DFT results

With PBEsol, we obtain for Ti2CuSi4 in Cmcm an average volume per atom of 13.6 Å^3/atom. Calculations on V$_{6}$SiC$_{3}$ in P2$_{1}$/m with r2SCAN yield an average volume per atom of 10.8 Å^3/atom. With r2SCAN, we obtain for Ba3Rh2Ga4 in C2/m an average volume per atom of 26.3 Å^3/atom. Calculations on HfSe$_{3}$ in P2$_{1}$/m with r2SCAN+D3(BJ) yield an average volume per atom of 23.6 Å^3/atom.